Calculated properties

Pb<sub>2</sub>MgSSe<sub>2</sub> in Imm2 was studied in HSE06, where its calculated E<sub>g</sub>^dir equals 1.672 eV.
Within DD-r2SCANH, ilmenite-type MgTiO<sub>3</sub> (-3% [0001] uniaxial strain) is found to have a calculated E<sub>g</sub>^dir of 5.974 eV. Experimentally, unstrained MgTiO3 (geikielite, R-3) has a band gap of 3.7 eV.
Within HSE06, ordered Mg<sub>0.2</sub>Zn<sub>0.8</sub>S<sub>0.2</sub>Se<sub>0.8</sub> in R3m (ε<sub>biax</sub> = +1.5% in the (10-10) plane, all other strains zero) is found to have a calculated E<sub>g</sub>^dir of 2.425 eV.
BaSrRhH<sub>5</sub> in Imm2 (+1.2% [100] uniaxial strain) was studied in HSE06 (remark: doubtful: the k-points may have missed a band edge, or a crossing of bands), where its calculated E<sub>g</sub>^dir equals 1.303 eV.